DFT results

formula; symmetry; case; theory; Seebeck coefficient at 900 K (doping 1e+18 per cm³) [μV/K]; Seebeck coefficient at 900 K (doping 1e+19 per cm³) [μV/K]; Seebeck coefficient at 900 K (doping 1e+20 per cm³) [μV/K]; Seebeck coefficient at 900 K (doping 1e+21 per cm³) [μV/K]
Rb4OBr2; I4/mmm, #139; valence-band holes; HSE06 + SOC; 784; 585; 386; 186